Simulation summary

Compound	Space group	Theory	Result
SnTe8Ti4	F-43m, no. 216	r²SCAN+rVV10	energy above the convex hull 50 meV per atom; cohesive energy (E_coh) 4.04 eV per atom; density of states at the Fermi energy 0.44 per eV per atom; bare electronic specific heat coefficient γ 13.5 mJ/(mol K²); calculated density 5.94 g/cm3; SOC-corrected formation energy -0.709 eV per atom
Te5V	Cmcm, no. 63	r²SCAN+rVV10	energy above the convex hull 73 meV per atom; cohesive energy (E_coh) 3.11 eV per atom; density of states at the Fermi energy 0.12 per eV per atom; bare electronic specific heat coefficient γ 1.68 mJ/(mol K²); calculated density 6.03 g/cm3; SOC-corrected formation energy -0.196 eV per atom
Ge4La2NiZn	Amm2, no. 38	DFT (r2SCAN)	energy above the convex hull 0.0 meV per atom; cohesive energy (E_coh) 4.41 eV per atom; density of states at the Fermi energy 0.29 per eV per atom; bare electronic specific heat coefficient γ 5.44 mJ/(mol K²); calculated density 7.09 g/cm3
Nb8V2W	C2/m, no. 12	DFT (r2SCAN)	energy above the convex hull 53 meV per atom; cohesive energy (E_coh) 6.23 eV per atom; density of states at the Fermi energy 1.06 per eV per atom; bare electronic specific heat coefficient γ 27.4 mJ/(mol K²); calculated density 9.06 g/cm3; SOC-corrected formation energy 0.021 eV per atom
LaGa2Al2	P4/nmm	DFT (r2SCAN)	energy above the convex hull 45 meV per atom; cohesive energy (E_coh) 3.86 eV per atom; density of states at the Fermi energy 0.37 per eV per atom; bare electronic specific heat coefficient γ 4.40 mJ/(mol K²); calculated density 5.36 g/cm3
ordered BaGa1.5Al2.5	Ibam, no. 72	DFT (r2SCAN)	energy above the convex hull 6 meV per atom; cohesive energy (E_coh) 3.45 eV per atom; density of states at the Fermi energy 0.23 per eV per atom; bare electronic specific heat coefficient γ 2.75 mJ/(mol K²); calculated density 4.50 g/cm3
AmCoFrS3	Cmcm, no. 63	r²SCAN+rVV10	energy above the convex hull 0.0 meV per atom; density of states at the Fermi energy 0.40 per eV per atom; bare electronic specific heat coefficient γ 5.64 mJ/(mol K²); calculated density 6.29 g/cm3; SOC-corrected formation energy -1.441 eV per atom
GeNiSe	Pca2_1, no. 29	DFT (r2SCAN)	energy above the convex hull 22 meV per atom; cohesive energy (E_coh) 3.99 eV per atom; density of states at the Fermi energy 0.05 per eV per atom; bare electronic specific heat coefficient γ 0.36 mJ/(mol K²); calculated density 7.16 g/cm3
FeGeRhRu	F-43m, no. 216	DFT (r2SCAN)	energy above the convex hull 2 meV per atom; cohesive energy (E_coh) 5.39 eV per atom; density of states at the Fermi energy 0.49 per eV per atom; bare electronic specific heat coefficient γ 4.64 mJ/(mol K²); calculated density 10.31 g/cm3
Sr2RhIr3Ga4	P-4m2	DFT (r2SCAN)	energy above the convex hull 35 meV per atom; cohesive energy (E_coh) 4.84 eV per atom; density of states at the Fermi energy 0.35 per eV per atom; bare electronic specific heat coefficient γ 8.3 mJ/(mol K²); calculated density 9.90 g/cm3; SOC-corrected formation energy -0.643 eV per atom
MoNb2	I4/mmm, no. 139	DFT (r2SCAN)	energy above the convex hull 0.0 meV per atom; cohesive energy (E_coh) 6.26 eV per atom; density of states at the Fermi energy 0.85 per eV per atom; bare electronic specific heat coefficient γ 6.00 mJ/(mol K²); calculated density 9.11 g/cm3
BiInPt5	P4/mmm, no. 123	DFT (r2SCAN)	energy above the convex hull 56 meV per atom; cohesive energy (E_coh) 5.00 eV per atom; density of states at the Fermi energy 0.32 per eV per atom; bare electronic specific heat coefficient γ 5.25 mJ/(mol K²); calculated density 16.94 g/cm3; SOC-corrected formation energy -0.200 eV per atom
CGe3Ti5	P6_3/mcm, no. 193	DFT (r2SCAN)	energy above the convex hull 0.0 meV per atom; cohesive energy (E_coh) 5.58 eV per atom; density of states at the Fermi energy 0.63 per eV per atom; bare electronic specific heat coefficient γ 13.41 mJ/(mol K²); calculated density 6.01 g/cm3
COTi2	I4_1/amd, no. 141	DFT (r2SCAN)	energy above the convex hull 25 meV per atom; cohesive energy (E_coh) 6.89 eV per atom; density of states at the Fermi energy 0.38 per eV per atom; bare electronic specific heat coefficient γ 3.52 mJ/(mol K²); calculated density 5.16 g/cm3
ScCu2	I4/mmm	DFT (r2SCAN)	energy above the convex hull 0.0 meV per atom; cohesive energy (E_coh) 4.18 eV per atom; density of states at the Fermi energy 0.36 per eV per atom; bare electronic specific heat coefficient γ 2.58 mJ/(mol K²); calculated density 6.42 g/cm3
CoNi3Y3	C2/m, no. 12	DFT (r2SCAN)	energy above the convex hull 62 meV per atom; cohesive energy (E_coh) 4.70 eV per atom; density of states at the Fermi energy 0.64 per eV per atom; bare electronic specific heat coefficient γ 10.50 mJ/(mol K²); calculated density 6.27 g/cm3
BaGa2Pd3	P6/mmm, no. 191	DFT (r2SCAN)	energy above the convex hull 0.0 meV per atom; cohesive energy (E_coh) 4.11 eV per atom; density of states at the Fermi energy 0.22 per eV per atom; bare electronic specific heat coefficient γ 3.18 mJ/(mol K²); calculated density 8.56 g/cm3
Sr2Cu4SnGe3	P-4m2	DFT (r2SCAN)	energy above the convex hull 46 meV per atom; cohesive energy (E_coh) 3.76 eV per atom; density of states at the Fermi energy 0.37 per eV per atom; bare electronic specific heat coefficient γ 8.7 mJ/(mol K²); calculated density 6.60 g/cm3; SOC-corrected formation energy -0.350 eV per atom
Bi3Cs3In2	Cmcm, no. 63	r²SCAN+rVV10	energy above the convex hull 29 meV per atom; cohesive energy (E_coh) 2.37 eV per atom; density of states at the Fermi energy 0.03 per eV per atom; bare electronic specific heat coefficient γ 0.64 mJ/(mol K²); calculated density 6.33 g/cm3; SOC-corrected formation energy -0.480 eV per atom
AgCo6P4	P-6m2, no. 187	DFT (r2SCAN)	energy above the convex hull 56 meV per atom; cohesive energy (E_coh) 4.45 eV per atom; density of states at the Fermi energy 0.21 per eV per atom; bare electronic specific heat coefficient γ 5.5 mJ/(mol K²); calculated density 7.88 g/cm3
Al2Co	I4/mmm, no. 139	DFT (r2SCAN)	energy above the convex hull 49 meV per atom; cohesive energy (E_coh) 4.36 eV per atom; density of states at the Fermi energy 0.20 per eV per atom; bare electronic specific heat coefficient γ 1.41 mJ/(mol K²); calculated density 4.88 g/cm3
AsP	P-3m1, no. 164	r²SCAN+rVV10	energy above the convex hull 70 meV per atom; cohesive energy (E_coh) 3.23 eV per atom; density of states at the Fermi energy 0.06 per eV per atom; bare electronic specific heat coefficient γ 0.28 mJ/(mol K²); calculated density 3.73 g/cm3
AuRuY4	C2/c, no. 15	DFT (r2SCAN)	energy above the convex hull 18 meV per atom; cohesive energy (E_coh) 4.87 eV per atom; density of states at the Fermi energy 0.87 per eV per atom; bare electronic specific heat coefficient γ 12.30 mJ/(mol K²); calculated density 6.92 g/cm3; SOC-corrected formation energy -0.520 eV per atom
Ba5Au2Ga2	Cmce	DFT (r2SCAN)	energy above the convex hull 28 meV per atom; cohesive energy (E_coh) 3.08 eV per atom; density of states at the Fermi energy 0.80 per eV per atom; bare electronic specific heat coefficient γ 16.92 mJ/(mol K²); calculated density 6.10 g/cm3; SOC-corrected formation energy -0.553 eV per atom